Calculated properties

r2SCAN+rVV10 with HSE06 band edges gives a substitutional F impurity at the I site in RhTe₆I₃ (space group R3̄c) an emission FWHM at 300 K for hole capture in charge state -2 of 0.32 eV.

r2SCAN with HSE06 band edges gives a Sr monovacancy in strontium orthogermanate (space group Fddd) a luminescence band width at 300 K for capture of an electron by the defect with charge -1 of 0.68 eV.